{"compound": "AuCa2", "space_group": "#64", "method": "PET-OMat-S (machine-learned potential)", "volume of the conventional unit cell (12 atoms) [Å³]": 414.0}
{"compound": "Au2Te2S", "space_group": "#12", "method": "HISS+SOC", "unit-cell volume [Å³]": 583.2, "number of atoms in the cell": 20, "volume per atom [Å³]": 29.16}
{"compound": "GaCsCl3", "space_group": "#225", "method": "LDA", "unit cell volume [Å³]": 1051, "number of atoms in the cell": 40}
{"compound": "Sr2AgF7", "space_group": "P21/c", "method": "r²SCAN", "cell volume [Å³]": 287.4, "number of atoms in the cell": 20, "volume per atom [Å³]": 14.37}
{"compound": "Al3GaIn2As6", "space_group": "#8", "method": "LDA", "unit-cell volume (Z = 2) [Å³]": 578.2}
{"compound": "Sr4Ba11", "space_group": "#136", "method": "r²SCAN", "volume of the unit cell (Z = 2) [Å³]": 1960}
{"compound": "BiAuAg2Ca4", "space_group": "#166", "method": "SOGGA", "volume of the conventional unit cell (hexagonal axes, 24 atoms) [Å³]": 596.4}
{"compound": "Sn3Sr2O8", "space_group": "#12", "method": "r²SCAN+D3(BJ)-ATM", "cell volume V (Z = 2) [Å³]": 385.6, "volume per atom [Å³]": 14.83}
{"compound": "CrPS3", "space_group": "C2/m", "method": "LDA", "volume of the unit cell [Å³]": 346.9, "number of formula units Z": 4}
{"compound": "AlInPd2", "space_group": "#123", "method": "N12", "volume of the conventional unit cell [Å³]": 63.19, "number of formula units Z": 1, "volume per atom [Å³]": 15.80}
{"compound": "spinel Cr2CdSe4", "space_group": "#227", "method": "LDA", "conventional cell volume (56 atoms) [Å³]": 1189, "volume per atom [Å³]": 21.24}
{"compound": "As2O3", "space_group": "#43", "method": "r²SCAN+rVV10", "cell volume V [Å³]": 1280, "number of formula units Z": 16}